{"formula": "RbPbPmCl6 (rubidium lead promethium chloride)", "sg": "P-31c", "xc": "r2SCAN+rVV10", "formation energy per atom [eV per atom]": -2.2}
{"formula": "W3SiC", "sg": "Cmcm", "xc": "PET-OMAD-S (machine-learned potential)", "formation energy per atom [eV per atom]": -0.1}
{"formula": "MgCdZnTe3", "sg": "R3m", "xc": "AM05", "formation energy per atom [eV per atom]": -0.5}
{"formula": "ZrThSc3CN4", "sg": "P2_1/m", "xc": "DFT-r2SCAN", "formation energy per atom [eV per atom]": -1.8}
{"formula": "Ag3CdGa2Te6 (silver cadmium gallium telluride)", "sg": "Pm", "xc": "DFT-r2SCAN", "formation energy per atom [eV per atom]": -0.3}
{"formula": "HfPtO4", "sg": "I41md", "xc": "DFT (LDA)", "remark": "doubtful: it includes the strain energy of another functional's geometry", "formation energy per atom [eV per atom]": -2.3}
{"formula": "intermetallic TaRh", "sg": "Pmma", "xc": "DFT-PBEsol", "formation energy per atom [eV per atom]": -0.4}
{"formula": "La6Sb4O12Se3", "sg": "Fd-3m", "xc": "DFT-r2SCAN", "formation energy per atom [eV per atom]": -2.7}